Calculations on the P42/nmc ZrO2(101)/I41/a CaZnF4(112) interface, fit 2 with r²SCAN+rVV10 yield a work of separation (WoS) of 2.06 J m⁻², a minimum interfacial distance of 1.91 Å and an interface dipole of -0.456 eV.
Calculations on I41/amd TiO2(101) on P-4m2 InGaAs2(100) [zincblende (110)] with r²SCAN+rVV10 yield a work of separation (WoS) of 0.31 J m⁻², a minimum interfacial distance of 2.45 Å and an interface dipole of 0.15 eV.
Calculations on Fm-3m TiN(100) on Fm-3m Mg2Ge(111) with r²SCAN+rVV10 (remark: this method failed a lab check: work of separation) yield a work of separation (WoS) of 0.783 J m⁻².
With r²SCAN+rVV10, we obtain for Fm-3m PbS(111) on P-3m1 SrZn2P2(0001) a work of separation (WoS) of 0.500 J m⁻², a minimum interfacial distance of 2.45 Å and an interface dipole of -0.843 eV.